Q: What does DFT (PBE) give for PbSnTe₂ (space group R3̄m)?
A: The unit cell volume (hexagonal axes) is 413.4 Å³ and the number of formula units Z is 3.

Q: What does PBEsol0+SOC give for SnAl₄Sb₂Te (space group I4̄2m)?
A: The unit cell volume is 465.2 Å³ and the number of formula units Z is 2.

Task: estimate the r2SCAN meta-GGA result for Au₂ScSi₂ (space group I4/mmm).
Answer: unit cell volume (10 atoms) 175.6 Å³

Task: estimate the r2SCAN meta-GGA result for Ga₃₂CaBa₇O₅₆ (space group C2).
Answer: unit cell volume 2844 Å³ and number of formula units Z 2

Q: What does r2SCAN+rVV10 give for BeCuBr₃ (space group C2/m)?
A: The unit cell volume (Z = 4) is 483.4 Å³ and the volume per atom is 24.17 Å³.

Q: What does PET-OMat-S (machine-learned potential) give for cubic disilver oxide?
A: The unit cell volume is 111.4 Å³ and the number of atoms in the cell is 6.

Q: What does r2SCAN+rVV10 give for HgCu₂TeI₂ (space group P3₁)?
A: The unit cell volume is 532.8 Å³, the number of atoms in the cell is 18 and the volume per atom is 29.60 Å³.

Q: What does DFT (PBE) give for Mg5CuO6 (space group C2/m)?
A: The unit cell volume is 231.3 Å³, the number of formula units Z is 2 and the volume per atom is 9.637 Å³.

Task: estimate the DFT (PBE) result for Rb₄SeS₄ (space group P4̄3m).
Answer: unit cell volume (Z = 1) 317.8 Å³

Task: estimate the rigid-ion Morse (force field) result for SnGeSiO6 (space group P312).
Answer: unit cell volume (Z = 1) 89.13 Å³ and volume per atom 9.903 Å³

Task: estimate the DFT-LDA result for GaB₂NP₂ (space group P3m1).
Answer: unit cell volume (Z = 1) 69.40 Å³

Q: What does rigid-ion Morse (force field) give for Zr₂NiCoO₆ (space group R3)?
A: The unit cell volume (hexagonal axes, 30 atoms) is 356.1 Å³ and the volume per atom is 11.87 Å³.

Q: What does r2SCAN meta-GGA give for Mg2Hg2SSe3 (space group R3m)?
A: The unit cell volume (hexagonal axes, 24 atoms) is 647.4 Å³ and the volume per atom is 26.97 Å³.

Task: estimate the PET-MAD-S 1.6 (machine-learned potential) result for Mo₂Zr₄ON (space group P3̄m1).
Answer: unit cell volume (Z = 1) 128.9 Å³

Task: estimate the HSE06 hybrid DFT result for MoCu₂O₅ (space group C2/m).
Answer: unit cell volume 441.0 Å³ and number of atoms in the cell 32

Task: estimate the HSE06 hybrid DFT result for Ta₂BaSe₆ (space group P3̄1m).
Answer: unit cell volume 272.6 Å³, number of formula units Z 1 and volume per atom 30.29 Å³